TiNbC2 in P4/mmm, No. 123 | PET-OMAD-S (machine-learned potential) | unit-cell volume 41.96 Å³ | number of formula units Z 1
Gd(OH)3 in P2_1, No. 4 | r2SCAN+rVV10 | unit-cell volume (Z = 2) 120.5 Å³ | volume per atom 8.610 Å³
Ni2Cu2Sn in I4mm, No. 107 | r2SCAN | unit-cell volume (10 atoms) 129.3 Å³ | volume per atom 12.93 Å³
LiLaOTe in P4/nmm, No. 129 | r2SCAN | unit-cell volume (8 atoms) 173.4 Å³
zinc blende BP in F-43m, No. 216 | LDA | unit-cell volume 90.54 Å³ | number of formula units Z 4 | volume per atom 11.32 Å³
SrNiF4 in Cmcm, No. 63 | MACE-MPA-0 (machine-learned potential) | unit-cell volume (Z = 4) 347.6 Å³
FeVO3 in R-3 | HSE06 | unit-cell volume (hexagonal axes) 301.5 Å³ | number of atoms in the cell 30
ZrVS2Se2 in P-6m2 | rVV10 | unit-cell volume 131.7 Å³ | number of formula units Z 1